TiW (Amm2) by r2SCAN meta-GGA → V/N 16 Å3/atom
Al4TiO8 (C2/m) by HSE06 hybrid DFT → theoretical minimum direct band gap 4.28 eV, theoretical density 3.58 g/cm3, ΔE vs. competing phases 18 meV/atom